r2SCAN+rVV10 shifted to the HSE06 gap gives monoclinic Na2PmYTe4 (space group #10) a refractive index at 589 nm normal to the ab plane of 2.78, a refractive index na at 589 nm of 3.10 and a n (E ∥ b, λ = 589 nm) of 3.10.